Calculated properties

## Ag2 Ba1 Sn3 (P6/mmm, No. 191)
PBEsol results
ρ × λ parallel to the c axis: 13.11 10⁻¹⁶ Ω m²
Poisson's ratio (Hill): 0.374
vL (polycrystal): 3.169 km s⁻¹
isotropic aggregate VS: 1.422 km s⁻¹
Debye temperature from elastic constants: 160.9 K

## glassy O0.6Al0.4, cadmium on the aluminum site
HSE06 results
remark: this method missed its lab check; a learned potential made the glass; only 2 of 6 sites gave a value
standard deviation over sites of the vertical charge transition level above the VBM, charge -1 to 0: 0.25 eV

## Pd1 Rh2 Ru1 (R-3m, No. 166)
r2SCAN results
calculated energy gap: 0.00 eV

## Ca5VN5 (Pbcm)
r2SCAN + spin-orbit coupling results
band gap Eg including spin-orbit coupling (r2SCAN): 2.23 eV

## Ag1 Cu1 In2 S8 Sn2 (Imm2, No. 44), evaluated at temperature T = 300 K
r2SCAN results
frequency at 50% cumulative lattice thermal conductivity for 100 nm grains: 42 cm^-1
frequency at 90% cumulative lattice thermal conductivity for 100 nm grains: 193 cm^-1

## Co1 Ga1 Rh2 (P4/mmm, No. 123)
r2SCAN results
formation energy: -0.39 eV per atom

## GeSb2Te4 (Pbam)
r2SCAN + spin-orbit coupling results
remark: The undoped crystal's own electrons and holes change the coefficient by 10 μV/K or more up to 10¹⁸ per cm³ at 300 K, up to 10²⁰ at 600 K and up to 10²⁰ at 900 K, and the second set's often at heavier doping and lower temperature too. Those values, of which some even have their sign reversed, hang on the gap, and on giving electrons and holes the same relaxation time. r2SCAN usually makes a gap too narrow. HSE06 gives these bands a gap of 0.38 eV
thermoelectric power of the undoped crystal parallel to the c axis at room temperature: 125 μV K⁻¹
thermoelectric power of the undoped crystal parallel to the c axis at 600 K: 40 μV K⁻¹
thermoelectric power of the undoped crystal parallel to the c axis at 900 K: -11 μV K⁻¹

## In1 Y1 Zn1 (P-62m, No. 189)
PBEsol results
atomic volume: 21.5 Å³ per atom

## monoclinic In2Ge2O7, platinum on the indium site, 1-in-6 replacement
rev-vdW-DF2 results
net spin magnetisation per cell: 0.999 μ_B
maximum local spin moment: 0.594 μ_B

## Al2 Ga2 Y1 (I4/mmm, No. 139)
r2SCAN results
calculated energy gap: 0.00 eV

## YGaCl6 (Fm-3m)
SevenNet-0 (machine-learned potential) results
lowest q = 0 optical phonon frequency ν_opt (minus sign if imaginary): -42.04 cm^-1

## Co1 O6 P2 (C2/c, No. 15)
r2SCAN results
bulk modulus B0: 72 GPa